{"compound": "orthorhombic Co2BO3F", "space_group": "Pnma", "method": "r2SCAN meta-GGA", "net moment [μB per formula unit]": 0.01}
{"compound": "NaMnAs", "space_group": "P4/nmm", "method": "rev-vdW-DF2+SOC", "remark": "not the ground state", "net moment [μB per formula unit]": 1.62}
{"compound": "tetragonal Mn2Ni4Zn2C", "space_group": "I4/mmm", "method": "r2SCAN meta-GGA", "net moment [μB per formula unit]": 0.00}
{"compound": "LiCl", "space_group": "P63mc", "method": "HSE06 hybrid DFT", "net moment [μB per formula unit]": 0.00}
{"compound": "Sr3Lu4O9", "space_group": "R32", "method": "r2SCAN meta-GGA", "net moment [μB per formula unit]": 0.00}
{"compound": "orthorhombic Y3SbTe2", "space_group": "Immm", "method": "r2SCAN+rVV10", "net moment [μB per formula unit]": 0.00}
{"compound": "monoclinic Ag2MnNiO4", "space_group": "C2/c", "method": "r2SCAN meta-GGA", "remark": "another spin order may be lower", "net moment [μB per formula unit]": 2.46}
{"compound": "monoclinic MnNbOF5·4H2O", "space_group": "P2_1", "method": "r2SCAN+U+rVV10", "net moment [μB per formula unit]": 0.00}